[GAM] cubic HgPb3Se4 in No. 215: unit cell volume (8 atoms) = 323.9 Å³
[DFT-PBEsol] Ca5S4Se in C2/m: unit cell volume (20 atoms) = 459.7 Å³
[DFT-PBEsol] rhombohedral Sc2InN in No. 166: unit cell volume (hexagonal axes, Z = 3) = 200.8 Å³
[DFT-PBE] tetragonal LiFeAs (lithium iron arsenide) in No. 129: unit cell volume = 88.50 Å³, number of atoms in the cell = 6
[DFT (r2SCAN)] LiNiCuSi in F-43m: unit cell volume = 174.4 Å³, number of formula units Z = 4, volume per atom = 10.90 Å³
[PBE+D3(BJ)] orthorhombic NaBiS2 (sodium bismuth disulfide) in No. 43: unit cell volume = 726.9 Å³, number of formula units Z = 8
[hybrid DFT (HSE06)] Hf2Te in C2/m: unit cell volume = 577.9 Å³, number of atoms in the cell = 24
[EAM (force field)] Na in Im-3m: unit cell volume = 78.99 Å³, number of atoms in the cell = 2